* Ba3V4O13 (barium vanadium oxide) (space group C2/c): r²SCAN conduction-band Fröhlich electron–phonon coupling constant 18.3, dimensionless Fröhlich hole–phonon coupling constant 11.0, average longitudinal optical (LO) phonon energy 38 meV
* Ba5Ru2O10 (barium ruthenium oxide) (space group C2221): r²SCAN ⟨V_Bader⟩(Ba) 23.4 Å3, ⟨V_Bader⟩(Ru) 9.7 Å3, ⟨V_Bader⟩(O) 14.1 Å3
* CaY2InN (calcium yttrium indium nitride) (space group P4/mmm): r²SCAN Vzz(Ca) -5.77 ×10²¹ V/m², electric field gradient asymmetry η at the calcium nucleus 0.00, magnitude of the Ca quadrupole coupling constant 5.69 MHz, maximum calcium nuclear quadrupole resonance (NQR) frequency 1.22 MHz, Vzz(Y) -15.7 ×10²¹ V/m², electric field gradient asymmetry η at the yttrium nucleus 0.11
* CaCuN (calcium copper nitride) (space group P42/mmc), Ca-on-Cu antisite defect: HSE06 (remark: further charges may be stable) donor level (1+/0) above Ev 1.37 eV, donor level (1+/0) below Ec 0.01 eV